DFT results

Q: What does DFT-r2SCAN give for Rh1 Ru5 Ta6 (C2/m)?
A: The conventional cell volume (Z = 2) is 377.8 Å³.

Q: What does DFT-r2SCAN give for H1 Hf1 O1 (P-4m2)?
A: The conventional cell volume is 356.0 Å³, the number of formula units Z is 12 and the volume per atom is 9.890 Å³.

Q: What does r²SCAN+rVV10 give for LiInTeS (I212121)?
A: The cell volume V (Z = 4) is 433.3 Å³.

Task: estimate the DFT-r2SCAN result for Al3B2As5 (I-4m2).
Answer: unit cell volume (Z = 2) 379.5 Å³

Task: estimate the SevenNet-0 (machine-learned potential) result for Ge1 Se1 Sn1 Te1 (Cm) (remark: doubtful: it relaxed to a cell whose proportions differ from the given one's by over 8%).
Answer: unit cell volume 468.5 Å³, number of formula units Z 4 and volume per atom 29.28 Å³

Task: estimate the DFT-PBEsol result for Hf4 Mn1 Pd3 (P4/mmm).
Answer: conventional cell volume 136.1 Å³ and number of atoms in the cell 8

Task: estimate the DFT-r2SCAN result for Hf9 Mo4 P1 (P6_3/mmc).
Answer: unit cell volume (28 atoms) 553.3 Å³

Q: What does DFT (LDA) give for copper diselenide (Pnnm)?
A: The unit-cell volume is 109.7 Å³ and the number of formula units Z is 2.

Q: What does DFT (LDA) give for Se8 Ti3 Zr1 (R-3m)?
A: The volume of the unit cell (hexagonal axes, 36 atoms) is 782.2 Å³.

Q: What does DFT-PBE give for Ta2 Zr1 (I4/mmm)?
A: The unit cell volume (6 atoms) is 119.4 Å³ and the volume per atom is 19.90 Å³.

Q: What does DFT-PBEsol give for B1 O1 Y3 (C2/m)?
A: The unit-cell volume (20 atoms) is 386.2 Å³.

Task: estimate the rVV10 result for Ge2 S5 Sb1 Sc1 (P3m1).
Answer: conventional cell volume (9 atoms) 199.9 Å³ and volume per atom 22.21 Å³